First-principles data

| Crystal | Symmetry | System | Functional | Remark | Result |
|---|---|---|---|---|---|
| monoclinic Ag1 In1 S1 Se1 | Cc, no. 9 | n-type carriers | HSE06+SOC | - | Seebeck coefficient α for a doping density of 1e+18/cm³ at 600 K -331 uV/K; Seebeck coefficient α for a doping density of 1e+19/cm³ at 600 K -153 uV/K; Seebeck coefficient α for a doping density of 1e+20/cm³ at 600 K -48 uV/K |
| LuRh3C | Pm-3m | electrons | r²SCAN+SOC | The undoped crystal's own electrons and holes change the coefficient by 10 μV/K or more up to 10²¹ per cm³ at 300 K, up to 10²¹ at 600 K and up to 10²¹ at 900 K, and the second set's often at heavier doping and lower temperature too. Those values, of which some even have their sign reversed, hang on the overlap, and on giving electrons and holes the same relaxation time. r2SCAN can close a real gap. HSE06 gives these bands no gap | Seebeck coefficient α for a doping density of 1e+18/cm³ at 600 K 1 uV/K; Seebeck coefficient α for a doping density of 1e+19/cm³ at 600 K 0 uV/K; Seebeck coefficient α for a doping density of 1e+20/cm³ at 600 K -6 uV/K; Seebeck coefficient α for a doping density of 1e+21/cm³ at 600 K -32 uV/K |